Simulation summary

* BiRuO4 (Pc): r²SCAN and PBEsol+U electronic permittivity 19.1, ionic permittivity 37.4, refractive index 4.37, birefringence 1.317, reflectance below the gap 0.394, electronic polarisability 15.5 Å³ per formula unit
* Ba9La2Ti12O36 (Cm): r2SCAN meta-GGA electronic permittivity 5.45, lowest optical vibration at Γ 62 cm⁻¹, highest vibration at Γ, with the longitudinal shift 807 cm⁻¹, mean frequency of the polar vibrations 111 cm⁻¹
* Gd2HfO5 (Cmcm): HSE06 hybrid DFT electronic permittivity 3.48, refractive index 1.87, birefringence 0.038, reflectance below the gap 0.091, electronic polarisability 13.8 Å³ per formula unit
* LiCaBr5 (Pnma): r2SCAN meta-GGA electronic permittivity 4.11, lowest optical vibration at Γ 26 cm⁻¹, highest vibration at Γ, with the longitudinal shift 332 cm⁻¹
* calcium gallogermanate (C2): HSE06 hybrid DFT electronic permittivity 3.18, refractive index 1.78, birefringence 0.030, reflectance below the gap 0.079, electronic polarisability 28.3 Å³ per formula unit; vs measured: Ca3Ga2Ge4O14 (P321): refractive index = 1.8239 (at 589 nm, greatest principal value)